{"formula": "Nb3Ir", "sg": "Pm-3n", "xc": "PBEsol + SOC", "plasma frequency ω_p [eV]": 3.8, "Fermi velocity v_F (rms) [×10⁶ m/s]": 0.33, "density of states at the Fermi level for both spins [per eV per atom]": 0.85, "λ_e-ph": 0.74, "transport electron-phonon coupling constant": 0.74, "energy below which phonons contribute 50% of the transport coupling constant λ_tr [meV]": 18}
{"formula": "ZnTi3C", "sg": "Pm-3m, #221", "xc": "DFT (r2SCAN)", "plasma frequency ω_p [eV]": 3.5, "Fermi velocity v_F (rms) [×10⁶ m/s]": 0.34, "logarithmic average phonon frequency ω_log [meV]": 25, "coupling-weighted RMS phonon energy [meV]": 32, "λ⟨ω²⟩ [meV²]": 310, "energy below which phonons contribute 50% of the EPC constant λ [meV]": 26}
{"formula": "Ir7Lu4Ge6", "sg": "Im-3m, #229", "xc": "DFT (r2SCAN)", "plasma frequency ω_p [eV]": 2.7, "Fermi velocity v_F (rms) [×10⁶ m/s]": 0.39, "density of states at the Fermi level for both spins [per eV per atom]": 0.30, "λ_e-ph": 0.22, "transport electron-phonon coupling constant": 0.25, "energy below which phonons contribute 50% of the transport coupling constant λ_tr [meV]": 16}
{"formula": "NiCa2Si3", "sg": "Fmmm, #69", "xc": "DFT (r2SCAN)", "plasma frequency along the a axis [eV]": 3.7, "plasma frequency along the b axis [eV]": 2.1, "plasma frequency ω_p along c [eV]": 4.0}
{"formula": "SnZnY", "sg": "P63/mmc, #194", "xc": "DFT (r2SCAN)", "plasma frequency ω_p [eV]": 2.2, "Fermi velocity v_F (rms) [×10⁶ m/s]": 0.53, "density of states at the Fermi level for both spins [per eV per atom]": 0.15, "λ_e-ph": 0.14, "transport electron-phonon coupling constant": 0.14, "energy below which phonons contribute 50% of the transport coupling constant λ_tr [meV]": 15}
{"formula": "InMgDy", "sg": "P-62m, #189", "xc": "DFT (r2SCAN)", "plasma frequency along the a axis [eV]": 1.4, "plasma frequency ω_p along c [eV]": 2.4}
{"formula": "SnGaCa", "sg": "P63/mmc, #194", "xc": "PBEsol + SOC", "plasma frequency ω_p [eV]": 2.0, "Fermi velocity v_F (rms) [×10⁶ m/s]": 0.51, "density of states at the Fermi level for both spins [per eV per atom]": 0.15, "λ_e-ph": 0.14, "transport electron-phonon coupling constant": 0.14, "energy below which phonons contribute 50% of the transport coupling constant λ_tr [meV]": 15}
{"formula": "FeB-type ZrSi", "xc": "DFT (r2SCAN)", "plasma frequency ω_p [eV]": 2.8, "Fermi velocity v_F (rms) [×10⁶ m/s]": 0.50, "density of states at the Fermi level for both spins [per eV per atom]": 0.22, "λ_e-ph": 0.15, "transport electron-phonon coupling constant": 0.15, "energy below which phonons contribute 50% of the transport coupling constant λ_tr [meV]": 23}
{"formula": "α-Ti3SiC2", "xc": "DFT (r2SCAN)", "plasma frequency ω_p [eV]": 4.3, "Fermi velocity v_F (rms) [×10⁶ m/s]": 0.48, "density of states at the Fermi level for both spins [per eV per atom]": 0.37, "λ_e-ph": 0.39, "transport electron-phonon coupling constant": 0.41, "energy below which phonons contribute 50% of the transport coupling constant λ_tr [meV]": 34}
{"formula": "AlAuCa", "sg": "Pnma, #62", "xc": "DFT (r2SCAN)", "plasma frequency ω_p [eV]": 4.0, "Fermi velocity v_F (rms) [×10⁶ m/s]": 0.64, "logarithmic average phonon frequency ω_log [meV]": 14, "coupling-weighted RMS phonon energy [meV]": 20, "λ⟨ω²⟩ [meV²]": 110, "energy below which phonons contribute 50% of the EPC constant λ [meV]": 17}
{"formula": "TaN", "sg": "P-62m, #189", "xc": "PBEsol + SOC", "plasma frequency ω_p [eV]": 3.2, "Fermi velocity v_F (rms) [×10⁶ m/s]": 0.70, "logarithmic average phonon frequency ω_log [meV]": 29, "coupling-weighted RMS phonon energy [meV]": 43, "λ⟨ω²⟩ [meV²]": 220, "energy below which phonons contribute 50% of the EPC constant λ [meV]": 23}
{"formula": "Nb2Te", "sg": "P4/nmm, #129", "xc": "DFT (r2SCAN)", "plasma frequency ω_p [eV]": 2.3, "Fermi velocity v_F (rms) [×10⁶ m/s]": 0.22, "logarithmic average phonon frequency ω_log [meV]": 13, "coupling-weighted RMS phonon energy [meV]": 16, "λ⟨ω²⟩ [meV²]": 270, "energy below which phonons contribute 50% of the EPC constant λ [meV]": 13}
{"formula": "CuZrGeAs", "sg": "P4/nmm, #129", "xc": "DFT (r2SCAN)", "plasma frequency ω_p [eV]": 3.1, "Fermi velocity v_F (rms) [×10⁶ m/s]": 0.70, "density of states at the Fermi level for both spins [per eV per atom]": 0.12, "λ_e-ph": 0.15, "transport electron-phonon coupling constant": 0.15, "energy below which phonons contribute 50% of the transport coupling constant λ_tr [meV]": 24}
{"formula": "Ru2CaAs2", "sg": "I4/mmm, #139", "xc": "DFT (r2SCAN)", "plasma frequency ω_p [eV]": 3.8, "Fermi velocity v_F (rms) [×10⁶ m/s]": 0.61, "density of states at the Fermi level for both spins [per eV per atom]": 0.27, "λ_e-ph": 0.27, "transport electron-phonon coupling constant": 0.29, "energy below which phonons contribute 50% of the transport coupling constant λ_tr [meV]": 14}
{"formula": "Cu2As", "sg": "P4/nmm, #129", "xc": "DFT (r2SCAN)", "plasma frequency along the a axis [eV]": 6.8, "plasma frequency ω_p along c [eV]": 5.4}
{"formula": "Au3Er", "sg": "Pmmn, #59", "xc": "DFT (r2SCAN)", "plasma frequency along the a axis [eV]": 5.1, "plasma frequency along the b axis [eV]": 5.5, "plasma frequency ω_p along c [eV]": 4.5}
{"formula": "In2Ba", "sg": "Imma, #74", "xc": "DFT (r2SCAN)", "plasma frequency ω_p [eV]": 2.2, "Fermi velocity v_F (rms) [×10⁶ m/s]": 0.55, "density of states at the Fermi level for both spins [per eV per atom]": 0.20, "λ_e-ph": 0.18, "transport electron-phonon coupling constant": 0.18, "energy below which phonons contribute 50% of the transport coupling constant λ_tr [meV]": 9.4}
{"formula": "MgAg4Al", "sg": "Amm2", "xc": "DFT (r2SCAN)", "plasma frequency ω_p [eV]": 7.9, "Fermi velocity v_F (rms) [×10⁶ m/s]": 1.21, "logarithmic average phonon frequency ω_log [meV]": 13, "coupling-weighted RMS phonon energy [meV]": 17, "λ⟨ω²⟩ [meV²]": 98, "energy below which phonons contribute 50% of the EPC constant λ [meV]": 12}
{"formula": "SrIn2", "sg": "P63/mmc", "xc": "DFT (r2SCAN)", "plasma frequency along the a axis [eV]": 1.8, "plasma frequency ω_p along c [eV]": 1.1}
{"formula": "HfNiCuSi2", "sg": "I-4m2", "xc": "PBEsol + SOC", "plasma frequency along the a axis [eV]": 4.4, "plasma frequency ω_p along c [eV]": 4.2}
{"formula": "Co2PrB2", "sg": "I4/mmm, #139", "xc": "DFT (r2SCAN)", "plasma frequency ω_p [eV]": 4.1, "Fermi velocity v_F (rms) [×10⁶ m/s]": 0.47, "logarithmic average phonon frequency ω_log [meV]": 26, "coupling-weighted RMS phonon energy [meV]": 39, "λ⟨ω²⟩ [meV²]": 470, "energy below which phonons contribute 50% of the EPC constant λ [meV]": 23}
{"formula": "Sn2Zn2ScY", "sg": "P63/mmc, #194", "xc": "DFT (r2SCAN)", "plasma frequency along the a axis [eV]": 2.5, "plasma frequency ω_p along c [eV]": 1.8}
{"formula": "ThCr2Si2-type Co2ScSi2", "xc": "DFT (r2SCAN)", "plasma frequency ω_p [eV]": 4.1, "Fermi velocity v_F (rms) [×10⁶ m/s]": 0.47, "logarithmic average phonon frequency ω_log [meV]": 27, "coupling-weighted RMS phonon energy [meV]": 32, "λ⟨ω²⟩ [meV²]": 210, "energy below which phonons contribute 50% of the EPC constant λ [meV]": 25}
{"formula": "Pt2CuAl", "sg": "P4/mmm", "xc": "PBEsol + SOC", "plasma frequency ω_p [eV]": 3.9, "Fermi velocity v_F (rms) [×10⁶ m/s]": 0.64, "density of states at the Fermi level for both spins [per eV per atom]": 0.19, "λ_e-ph": 0.17, "transport electron-phonon coupling constant": 0.18, "energy below which phonons contribute 50% of the transport coupling constant λ_tr [meV]": 10}